First-principles data

[r²SCAN+rVV10] NaSb2Sn2 [R-3m]: states at Fermi level with spin-orbit coupling = 0.45 per eV per atom
[r²SCAN] Sc5Rh4Sn [P4/mmm]: states at Fermi level with spin-orbit coupling = 0.30 per eV per atom
[r²SCAN] MgIr4B4 [P42/n]: states at Fermi level with spin-orbit coupling = 0.46 per eV per atom, cohesive energy with spin-orbit coupling = 6.13 eV/atom
[r²SCAN] Ga16Ir7Zr6 [Fm-3m]: states at Fermi level with spin-orbit coupling = 0.52 per eV per atom
[r²SCAN] HfMnTa [Imma]: states at Fermi level with spin-orbit coupling = 0.77 per eV per atom, cohesive energy with spin-orbit coupling = 5.66 eV/atom
[r²SCAN] Ir3GaAl2 [P4/mmm]: states at Fermi level with spin-orbit coupling = 0.21 per eV per atom
[r²SCAN] IrPdP [P4/nmm]: states at Fermi level with spin-orbit coupling = 0.17 per eV per atom
[r²SCAN] Ge2PtY [Immm]: states at Fermi level with spin-orbit coupling = 0.26 per eV per atom
[r²SCAN] CaCo4Sn6 [I-42m]: states at Fermi level with spin-orbit coupling = 0.41 per eV per atom
[r²SCAN] AuBaCaSi3 [Fmmm]: states at Fermi level with spin-orbit coupling = 0.15 per eV per atom
[r²SCAN] TaZn6Zr2 [P6/mmm]: states at Fermi level with spin-orbit coupling = 0.68 per eV per atom, cohesive energy with spin-orbit coupling = 3.27 eV/atom
[r²SCAN] Ba2HfInO6 [Fm-3m]: states at Fermi level with spin-orbit coupling = 0.56 per eV per atom